{"formula": "delafossite CuInO2", "xc": "r2SCAN0", "remark": "the highest of several in any direction", "LO phonon at Γ [cm⁻¹]": 747}